With r2SCAN, we obtain for K2SeO4 in Fddd an EFG Vzz (K) of -1.95 ×10²¹ V/m², a (Vxx − Vyy)/Vzz at the K site of 0.62, an abs(CQ) for K of 2.84 MHz, a position of the highest-frequency peak in the potassium NQR spectrum of 1.51 MHz, an EFG Vzz (Se) of 0.76 ×10²¹ V/m² and a (Vxx − Vyy)/Vzz at the Se site of 0.33. Calculations on Sr₃Ga₃Ge₂TaO₁₄ in #150 with r2SCAN (remark: signs depend on the cell's orientation) yield an optical-phonon contribution to the Pockels tensor element r11 of 0.28 pm/V and an optical-phonon contribution to the Pockels tensor element r41 of 0.25 pm/V.